According to HSE06 + SOC, the junction between GaSb and Ga0.3125Al0.6875Sb, pseudomorphic on InAs(001) has an electron barrier from the first layer into the second of 0.386 eV, a hole barrier from the first layer into the second of 0.302 eV, a theoretical first layer's gap of 0.610 eV and a theoretical second layer's gap of 1.298 eV.